First-principles data

| Crystal | Space group | Method | Result |
|---|---|---|---|
| AuCu3-type In3Sc | Pm-3m, No. 221 | PET-OMat-S (machine-learned potential) | unit cell volume (4 atoms) 94.09 Å³; volume per atom 23.52 Å³ |
| AgPH2Se4 | P1, No. 1 | r2SCAN | unit cell volume (8 atoms) 188.5 Å³ |
| CdCN2 | R-3m, No. 166 | r2SCAN | unit cell volume (hexagonal axes, Z = 3) 158.5 Å³ |
| Li3AgCl4 | Pm-3m | PET-OMAD-S (machine-learned potential) | unit cell volume 144.2 Å³; number of atoms in the cell 8; volume per atom 18.02 Å³ |
| NiB32As32 | P-43m | r²SCANh | unit cell volume (Z = 1) 878.1 Å³; volume per atom 13.51 Å³ |
| MoSn2S2Se4 | C2/m | rev-vdW-DF2 | unit cell volume 421.2 Å³; number of atoms in the cell 18 |
| Si2Ge3C | Imm2 | AM05 | unit cell volume 215.9 Å³; number of formula units Z 2; volume per atom 17.99 Å³ |
| HgZnSe2 | Cm, No. 8 | Stillinger-Weber (force field) | unit cell volume 405.0 Å³; number of formula units Z 4 |